Computed values

Within r2SCAN meta-GGA, tetragonal YCr2Si2 [I4/mmm] is found to have a ρ of 4.88 g/cm³, a cohesive energy of the solid of 4.65 eV atom⁻¹ and a DOS at the Fermi level of 0.43 per eV per atom. Within DFT (PBE), Cs2Rh3Pb5 [R-3m] is found to have an E_f of -0.12 eV atom⁻¹. Within DFT (PBEsol), trigonal Mg3Zn5O8 [P3m1] is found to have a direction-averaged hole mass mh (harmonic mean) of 0.772 m0. As measured, Cu (Fm-3m) has a Debye temperature of 320 K (fcc, 298 K, calorimetric). Cu was studied in r2SCAN meta-GGA, where its Debye temperature from elastic constants equals 371.0 K. Within r2SCAN meta-GGA, a (100)-oriented film of Ni2MnGa (t_film ≈ 8 Å, surface ∥ parent {110}_tet) is found to have an average DOS within approximately ±0.2 eV of the Fermi level of 0.565 states/eV per atom, a degree of spin polarisation around EF of -21.35 % and a max. atomic spin moment ms of 4.104 μ_B. Experimentally, unstrained AlP (F-43m) has a band gap of 2.45 eV (300 K, indirect). Within GW (G₀W₀@PBE), B3 AlP (-0.5% biaxial strain parallel to (001)) is found to have a theoretical VBM–CBM gap of 2.27 eV. orthorhombic Sb2OS2 [Pccn] was studied in HISS, where its theoretical HISS band gap equals 2.62 eV and its theoretical smallest vertical gap relative to the band gap Eg, both from HISS equals 0.29 eV. Within DFT (PBEsol), trigonal SiGe [P-3m1] is found to have a GH of 53.03 GPa, an E_VRH of 130.6 GPa, an elastic constant C11 of 159.3 GPa, an elastic constant C12 of 49.93 GPa, an elastic constant C13 of 31.53 GPa and an elastic constant C33 of 185.4 GPa.